DFT results

KLaF4 in Pnma by DFT (r2SCAN) -> unit cell volume 378.7 Å³, number of atoms in the cell 24, volume per atom 15.78 Å³
K1 Nb1 O2 in R3m, No. 160 by DFT (PBEsol) -> conventional cell volume (hexagonal axes, 12 atoms) 150.0 Å³
UMoN4 in P4/mmm by OFR2 -> cell volume 65.15 Å³, number of formula units Z 1, volume per atom 10.86 Å³
Pd9B in P-31m by DFT (PBEsol) -> cell volume V (Z = 1) 139.4 Å³